ZrCuGe2 (space group P4/nmm) by DFT-r2SCAN → specific heat at 300 K 0.324 J/(g K), electrons part of heat capacity 1.2 J/(mol K)
MAB phase Mn2AlB2 (space group Cmmm) by DFT-r2SCAN → specific heat at 300 K 0.601 J/(g K), electrons part of heat capacity 1.5 J/(mol K)
Al4 C5 Zr2 (space group R-3m, #166) by DFT-r2SCAN → specific heat at 300 K 0.559 J/(g K), electrons part of heat capacity 1 J/(mol K)
As1 Cu1 Hf1 Si1 (space group P4/nmm, #129) by DFT-r2SCAN → specific heat at 300 K 0.274 J/(g K), electrons part of heat capacity 0.4 J/(mol K)
Ge1 Mn2 (space group P6_3/mmc, #194) by DFT-r2SCAN → specific heat at 300 K 0.402 J/(g K), electrons part of heat capacity 0.9 J/(mol K)
Ta6 Zn7 (space group R-3m, #166) by DFT-r2SCAN → specific heat at 300 K 0.205 J/(g K), electrons part of heat capacity 4 J/(mol K)
P1 Pt1 Y1 (space group P-6m2, #187) by DFT-r2SCAN → specific heat at 300 K 0.227 J/(g K), electrons part of heat capacity 0.6 J/(mol K)